Simulation summary

With r2SCAN+rVV10, we obtain for a film of tetragonal ZnF₂(101) on rhombohedral ZnPtF₆(011̄2) a work per unit area to separate the interface into two free surfaces of 0.792 J/m², a closest atomic contact across the interface of 1.99 angstrom and an interfacial dipole energy of -1.07 eV.

With the study of a defect (r2SCAN+rVV10, against HSE06's band edges), we obtain for the point defect Ge_As in realgar (arsenic monosulfide) a defect formation enthalpy at mid-gap EF under the growth conditions most favourable to the defect of 0.86 eV.

Calculations on Fr₂AuCl₅ [I4mm, tetragonal] with r2SCAN+rVV10 yield a francium electric field gradient (Vzz) of 23.2 ×10²¹ V/m² and an electric field gradient asymmetry η at the francium nucleus of 0.43.

Calculations on Zr₅Pd [Cmmm, orthorhombic] with DFT-r2SCAN yield a ħω_p of 3.56 eV, a root-mean-square Fermi velocity of 3.05 ×10⁵ m/s, a resistivity–mean free path product (ρλ) of 12.9 ×10⁻¹⁶ Ω m², a plasma frequency along the direction where it is lowest of 2.85 eV, a max. plasma freq. of 4.21 eV and a ρ × λ (best axis) of 9.61 ×10⁻¹⁶ Ω m².

Calculations on ZnInAsSe [R3m, rhombohedral] with HSE06 + spin-orbit coupling yield a 600 K conductivity-to-relaxation-time ratio (undoped) of 0.00039 ×10¹⁸ per Ω m s and a 900 K conductivity-to-relaxation-time ratio (undoped) of 0.014 ×10¹⁸ per Ω m s.

Calculations on CrAu₅ [Cmmm, orthorhombic] (-2.25% biaxial strain in the (001) plane, other dimensions held) with PBEsol+DMFT yield a maximum long-time d-shell magnetic moment in the paramagnetic phase of 4.405 μB and a largest instantaneous d-electron local moment of 4.478 μB.

Calculations on ZnIn₃AsS₄ [P1, triclinic] with r2SCAN+rVV10 yield a lowest optical phonon frequency at Γ of 69 1/cm, a highest Γ-point phonon frequency including LO–TO splitting of 342 1/cm and a largest principal static dielectric constant of 10.3.

Calculations on a film of cubic GaN(110) on orthorhombic In₄Te₃(010) with r2SCAN+rVV10 yield a work per unit area to separate the interface into two free surfaces of 0.654 J/m², a closest atomic contact across the interface of 2.24 angstrom and an interfacial dipole energy of 0.531 eV.

With DFT-r2SCAN, we obtain for CaTiIr₂Si [I4̄m2, tetragonal] a ρλ product along the least favorable axis of 15.9 ×10⁻¹⁶ Ω m².

Calculations on PbFCl-type europium(II) fluoride bromide [P4/nmm, tetragonal] with DFT-r2SCAN yield a total magnetic moment per atom of 2.3 μB/atom.

With DFT-r2SCAN, we obtain for a (0 1 0)-oriented surface of Sr₂Cu₂O₅ [Pbam, orthorhombic] (outermost layer O, subsurface Sr) a γ_surf of 1.0 J/m².

Calculations on TlS₂IO₈ [C2/m, monoclinic] with DFT-r2SCAN yield a dE_g/dP of -52.3 meV/GPa, a calculated band-gap deformation potential dE_g/d ln V of 0.46 eV, a calculated dE_g^dir/d ln V of 0.17 eV and a modulus of hydrostatic compression of 8.7 GPa.

With DFT-r2SCAN, we obtain for RaScAtO₆ [P312, trigonal] a formation energy from the elements of -1.9 eV per atom.

Calculations on LiAc₄CuO₈ [Cmmm, orthorhombic] with DFT-r2SCAN yield an electron density-of-states effective mass of 3.1 m_e, an effective density of states in the conduction band at 300 K of 1.3e+20 cm⁻³, an energy offset of the second conduction band from the first of 4.23 eV, an effective mass of holes of 1.9 m_e, a hole DOS effective mass of 4.0 m_e and an effective density of states in the valence band at 300 K of 2e+20 cm⁻³.

With M08-SO, we obtain for BaSrCa₂Se₈ [P422, tetragonal] a calculated Eg of 3.7 eV.

With DFT-r2SCAN, we obtain for LaSnSbO₆ [P312, trigonal] (remark: signs depend on the cell's orientation) a d22 (SHG) of -0.24 pm/V.

Calculations on alpha-VTeO₄ with r2SCAN+U+rVV10 shifted to the HSE06 gap yield a refractive index along the b axis at 589 nm of 2.17, a n(589 nm) at 33° from c of 2.17 and an index of refraction at 32° to the a-axis for a wavelength of 589 nm of 2.26.

Calculations on K₂NaP [F4̄3m, cubic] with MACE-MPA-0 (machine-learned potential) yield a formation energy from the elements of -0.2 eV per atom.

With DFT-r2SCAN, we obtain for Cu₂ZnAsS₄ [I4̄2m, tetragonal] a sulfur electric field gradient (Vzz) of 12.1 ×10²¹ V/m², an electric field gradient asymmetry η at the sulfur nucleus of 0.29, a S NQCC (absolute value) of 20.4 MHz and a highest ν_NQR(S) of 10.3 MHz.

With DFT-r2SCAN, we obtain for Cs2In4O7 [P-31m] a hole effective mass in the ab plane of 2.8 m_e and a hole effective mass along [001] of 1.2 m_e.

Calculations on a neutral Al vacancy (next to 4 P) in InAl3P2As2 [P-4m2] (32-atom cell, from the pure elements) with r2SCAN+rVV10 yield a formation energy of 5.2 eV.

Calculations on tetragonal TlInSe2 [I4/mcm] with DFT-r2SCAN yield a high-frequency dielectric constant ε∞ (r2SCAN) of 8.43.

Calculations on scheelite-type calcium molybdenum oxide (+1% biaxial strain in the (110) plane) with DFT-HSE06 yield a wavenumber of the lowest-lying optical phonon at the Brillouin zone centre (negative if imaginary) of 112.4 1/cm.

With DFT-r2SCAN, we obtain for Mo₅NiRh₆ [Immm, orthorhombic] a real permittivity ε′ at 633 nm of -10 and an ε2 at 633 nm of 45.